Computed values

Calculations on Sc2V4Co3C3 (space group C2/c) with r2SCAN meta-GGA yield an energy above the hull (EAH) of 36 meV atom⁻¹, a cohesive energy per atom of 5.77 eV/atom, a total DOS at the Fermi energy of 0.51 per eV per atom, a bare Sommerfeld coefficient of 14.4 mJ/(mol K²) and a density ρ of 5.89 g cm⁻³.
Calculations on Pd5Pt3 (space group I-4m2) with r2SCAN meta-GGA yield an energy above the hull (EAH) of 10 meV atom⁻¹, a cohesive energy per atom of 4.72 eV/atom, a total DOS at the Fermi energy of 1.54 per eV per atom, a bare Sommerfeld coefficient of 29.12 mJ/(mol K²), a density ρ of 15.43 g cm⁻³ and an E_form (SOC) of -0.030 eV/atom.
Calculations on RbBa2Os3O12 (space group R-3m) with r2SCAN meta-GGA yield an energy above the hull (EAH) of 28 meV atom⁻¹, a cohesive energy per atom of 5.23 eV/atom, a total DOS at the Fermi energy of 0.10 per eV per atom, a bare Sommerfeld coefficient of 4.3 mJ/(mol K²), a density ρ of 7.20 g cm⁻³ and an E_form (SOC) of -1.720 eV/atom.
With r2SCAN meta-GGA, we obtain for Ta2GaC (space group R3m) an energy above the hull (EAH) of 0.0 meV atom⁻¹, a cohesive energy per atom of 7.17 eV/atom, a total DOS at the Fermi energy of 0.34 per eV per atom, a bare Sommerfeld coefficient of 3.20 mJ/(mol K²), a density ρ of 13.02 g cm⁻³ and an E_form (SOC) of -0.582 eV/atom. In the lab, Ta2GaC (P63/mmc) shows a density of 13.05 g/cm³ (theoretical density from lattice parameters).
With r2SCAN meta-GGA, we obtain for CaIr2Al9 (space group P6/mmm) an energy above the hull (EAH) of 62 meV atom⁻¹, a cohesive energy per atom of 4.61 eV/atom, a total DOS at the Fermi energy of 0.14 per eV per atom, a bare Sommerfeld coefficient of 4.0 mJ/(mol K²), a density ρ of 4.93 g cm⁻³ and an E_form (SOC) of -0.552 eV/atom.
With r2SCAN meta-GGA, we obtain for Ce2Pt7Si4 (space group Pnma) an energy above the hull (EAH) of 16 meV atom⁻¹, a cohesive energy per atom of 6.18 eV/atom, a total DOS at the Fermi energy of 0.55 per eV per atom, a bare Sommerfeld coefficient of 16.9 mJ/(mol K²), a density ρ of 13 g cm⁻³ and an E_form (SOC) of -1.047 eV/atom.
Calculations on Sc2Mg3Ag3 (space group R3m) with r2SCAN meta-GGA yield an energy above the hull (EAH) of 3 meV atom⁻¹, a cohesive energy per atom of 2.93 eV/atom, a total DOS at the Fermi energy of 0.67 per eV per atom, a bare Sommerfeld coefficient of 12.64 mJ/(mol K²) and a density ρ of 5.16 g cm⁻³.
With r2SCAN meta-GGA, we obtain for PuZrN2Te (space group P21/m) an energy above the hull (EAH) of 14 meV atom⁻¹, a cohesive energy per atom of 5.75 eV/atom, a total DOS at the Fermi energy of 0.10 per eV per atom, a bare Sommerfeld coefficient of 1.15 mJ/(mol K²), a density ρ of 8.33 g cm⁻³ and an E_form (SOC) of -1.619 eV/atom.
With r2SCAN meta-GGA, we obtain for LiCoGa5 (space group P4/mmm) an energy above the hull (EAH) of 36 meV atom⁻¹, a cohesive energy per atom of 3.13 eV/atom, a total DOS at the Fermi energy of 0.34 per eV per atom, a bare Sommerfeld coefficient of 5.60 mJ/(mol K²) and a density ρ of 6.51 g cm⁻³.
Calculations on CrCoIrAl (space group F-43m) with r2SCAN meta-GGA yield an energy above the hull (EAH) of 72 meV atom⁻¹, a cohesive energy per atom of 5.18 eV/atom, a total DOS at the Fermi energy of 0.33 per eV per atom, a bare Sommerfeld coefficient of 3.12 mJ/(mol K²), a density ρ of 10.81 g cm⁻³ and an E_form (SOC) of -0.443 eV/atom.
With r2SCAN meta-GGA, we obtain for SrIrAl (space group Pbcm) an energy above the hull (EAH) of 83 meV atom⁻¹, a cohesive energy per atom of 4.78 eV/atom, a total DOS at the Fermi energy of 0.38 per eV per atom, a bare Sommerfeld coefficient of 2.70 mJ/(mol K²), a density ρ of 7.65 g cm⁻³ and an E_form (SOC) of -0.587 eV/atom.
Calculations on PdPtAl (space group P63/mmc) with r2SCAN meta-GGA yield an energy above the hull (EAH) of 91 meV atom⁻¹, a cohesive energy per atom of 5.27 eV/atom, a total DOS at the Fermi energy of 0.22 per eV per atom, a bare Sommerfeld coefficient of 1.53 mJ/(mol K²), a density ρ of 12.53 g cm⁻³ and an E_form (SOC) of -0.788 eV/atom.
Calculations on Zr2GaN (space group R3m) with r2SCAN meta-GGA yield an energy above the hull (EAH) of 96 meV atom⁻¹, a cohesive energy per atom of 5.99 eV/atom, a total DOS at the Fermi energy of 0.37 per eV per atom, a bare Sommerfeld coefficient of 3.48 mJ/(mol K²) and a density ρ of 6.84 g cm⁻³.
With r2SCAN+rVV10, we obtain for CaAgBi (space group P-62m) an energy above the hull (EAH) of 0.0 meV atom⁻¹, a cohesive energy per atom of 3.29 eV/atom, a total DOS at the Fermi energy of 0.005 per eV per atom, a bare Sommerfeld coefficient of 0.036 mJ/(mol K²), a density ρ of 7.63 g cm⁻³ and an E_form (SOC) of -0.627 eV/atom.
With r2SCAN meta-GGA, we obtain for Sr2Pt4InAl3 (space group P-4m2) an energy above the hull (EAH) of 33 meV atom⁻¹, a cohesive energy per atom of 4.94 eV/atom, a total DOS at the Fermi energy of 0.45 per eV per atom, a bare Sommerfeld coefficient of 10.6 mJ/(mol K²), a density ρ of 9.30 g cm⁻³ and an E_form (SOC) of -0.966 eV/atom.
With r2SCAN meta-GGA, we obtain for La2Pd8B (space group Amm2) an energy above the hull (EAH) of 22 meV atom⁻¹, a cohesive energy per atom of 4.92 eV/atom, a total DOS at the Fermi energy of 0.37 per eV per atom, a bare Sommerfeld coefficient of 9.7 mJ/(mol K²) and a density ρ of 9.70 g cm⁻³.
Calculations on Y3Mg2Cu7 (space group R-3m) with r2SCAN meta-GGA yield an energy above the hull (EAH) of 95 meV atom⁻¹, a cohesive energy per atom of 3.72 eV/atom, a total DOS at the Fermi energy of 0.63 per eV per atom, a bare Sommerfeld coefficient of 17.8 mJ/(mol K²) and a density ρ of 6.16 g cm⁻³.
Calculations on La2Pt4AgSn3 (space group P-4m2) with r2SCAN meta-GGA yield an energy above the hull (EAH) of 56 meV atom⁻¹, a cohesive energy per atom of 5.19 eV/atom, a total DOS at the Fermi energy of 0.51 per eV per atom, a bare Sommerfeld coefficient of 12.1 mJ/(mol K²), a density ρ of 11.28 g cm⁻³ and an E_form (SOC) of -0.838 eV/atom.
With r2SCAN meta-GGA, we obtain for URh2Ge2 (space group I4/mmm) an energy above the hull (EAH) of 0.0 meV atom⁻¹, a cohesive energy per atom of 5.55 eV/atom, a total DOS at the Fermi energy of 0.71 per eV per atom, a bare Sommerfeld coefficient of 8.40 mJ/(mol K²), a density ρ of 11.06 g cm⁻³ and an E_form (SOC) of -0.722 eV/atom. As measured, URh2Ge2 (phase not stated) has a Sommerfeld coefficient of 305 mJ/(mol K²).
Calculations on RhPt9Cu2 (space group P4/mmm) with r2SCAN meta-GGA yield an energy above the hull (EAH) of 4 meV atom⁻¹, a cohesive energy per atom of 5.46 eV/atom, a total DOS at the Fermi energy of 0.91 per eV per atom, a bare Sommerfeld coefficient of 25.8 mJ/(mol K²), a density ρ of 18.81 g cm⁻³ and an E_form (SOC) of -0.088 eV/atom.
Calculations on CaCu6As4 (space group I4/mmm) with r2SCAN meta-GGA yield an energy above the hull (EAH) of 17 meV atom⁻¹, a cohesive energy per atom of 3.61 eV/atom, a total DOS at the Fermi energy of 0.30 per eV per atom, a bare Sommerfeld coefficient of 7.8 mJ/(mol K²) and a density ρ of 6.70 g cm⁻³.
Calculations on KIrIn3 (space group Pm-3m) with r2SCAN meta-GGA yield an energy above the hull (EAH) of 0.0 meV atom⁻¹, a cohesive energy per atom of 3.30 eV/atom, a total DOS at the Fermi energy of 0.60 per eV per atom, a bare Sommerfeld coefficient of 7.10 mJ/(mol K²), a density ρ of 6.78 g cm⁻³ and an E_form (SOC) of -0.274 eV/atom.
With r2SCAN meta-GGA, we obtain for CaRh6In5 (space group Cmmm) an energy above the hull (EAH) of 0.0 meV atom⁻¹, a cohesive energy per atom of 4.44 eV/atom, a total DOS at the Fermi energy of 0.22 per eV per atom, a bare Sommerfeld coefficient of 6.1 mJ/(mol K²) and a density ρ of 10.14 g cm⁻³.
Calculations on Ga4Sn (space group C2/m) with r2SCAN meta-GGA yield an energy above the hull (EAH) of 107 meV atom⁻¹, a cohesive energy per atom of 2.82 eV/atom, a total DOS at the Fermi energy of 0.31 per eV per atom, a bare Sommerfeld coefficient of 3.60 mJ/(mol K²), a density ρ of 6.21 g cm⁻³ and an E_form (SOC) of 0.109 eV/atom.